Calculated properties

r2SCAN+rVV10 shifted to the HSE06 gap predicts that SnK2AsH (P2_1/m, No. 11) has a calculated absorption onset relative to the band gap of 0.10 eV, an absorption threshold for vertical transitions at α = 10 μm⁻¹ of 2.45 eV, an optical absorption coefficient for vertical transitions at a wavelength of 589 nm of 4.0 per μm and a maximum theoretical PV efficiency for a 0.5-micrometer-thick absorber (direct absorption only) of 27.7 %.
r2SCAN+rVV10 predicts that CuSbTeSe (P3m1, No. 156) has a calculated band-gap energy of 0.6 eV.
r2SCAN+rVV10 gives Ra4Te3Se (Cmmm) a heat of formation of -2.0 eV per atom.
r2SCAN meta-GGA predicts that Sc3B4O (R-3m, No. 166) has a heat of formation of -1.5 eV per atom.
In the lab, HInO2 (phase not stated) shows a band gap of 3.7 eV. DSH gives HInO2 (R3m, No. 160) a calculated band-gap energy of 5.3 eV.
r2SCAN meta-GGA predicts that ThBaRb2O4 (P2/m, No. 10) has an E above hull of 10 meV atom⁻¹, a cohesive energy of 5.35 eV per atom, a mass density of 6.03 g cm⁻³ and an energy of formation including the spin-orbit interaction of -2.741 eV per atom.
r2SCAN meta-GGA predicts that TaFe5 (Cmmm) has a ρ × λ (worst axis) of 15.6 ×10⁻¹⁶ Ω m² and a degree of transport spin polarisation of 18 %.
r2SCAN meta-GGA predicts that Mg7S3SeTe3 (R3m, No. 160) has a hole conductivity effective mass (directional harmonic mean) of 0.545 m_e.
r2SCAN meta-GGA predicts that a (001) slab of SnHf3O8 (P1, No. 1) has a surface energy γ of 1.5 J/m2.
HSE06 hybrid DFT gives the cadmium 3d5/2 core state in CdCu2SiSe2S2 (C2, No. 5) a core-level binding energy referenced to the VBM of 402.46 eV.
SevenNet-0 (machine-learned potential) gives Zn3Pd2 (P-3m1, No. 164) ((0001)-plane biaxial strain: +3%) an E(ε) − E(0) of 14.36 meV atom⁻¹ and an average in-plane stress (tensile positive) of 4.597 GPa.
r2SCAN with HSE06 band edges predicts that an O vacancy (V_O) in WBi2O6 (Aea2, No. 41) (8b site (0.23, 0.25, 0.71), under growth conditions most favorable to the defect) (remark: further charges may be stable; By its imaginary polar vibration the perfect crystal would distort at 0 K, and these numbers are for the undistorted form) has a formation energy with the Fermi level at midgap of -0.61 eV.
r2SCAN meta-GGA gives NbZr5N6 (C2/m, No. 12) an average net Bader charge per Zr atom of 2.02 e, an average net Bader charge per Nb atom of 1.58 e and an average net Bader charge per N atom of -1.95 e.
r2SCAN meta-GGA gives Ba3Sr (P4/mmm) an average electron speed at the Fermi level of 2.757 10⁵ m/s, a direction-averaged Drude plasma frequency of 2.270 eV, a Drude plasma frequency for light polarized in the basal plane of 2.339 eV, a c-axis Drude plasma frequency of 2.124 eV, a product of resistivity and electron mean free path, averaged over directions of 33.17 10⁻¹⁶ Ω m² and a basal-plane resistivity scaling figure of merit (ρ0λ) of 31.19 10⁻¹⁶ Ω m².
r2SCAN meta-GGA predicts that the (001) surface of ZrRhZn (Cmcm) (ending in half a plane of Zn over ZrRh) has a tensile surface stress τ averaged over in-plane directions of 1.6 N/m.
r2SCAN+U predicts that Co3Cu3Te2O16 (P1, No. 1) has a hole mass 9° off the bc-plane normal of 3.1 m_e, a hole effective mass along a direction 8° from [01−1] of 10 m_e and a hole effective mass along a direction 10° from [011] of 33 m_e.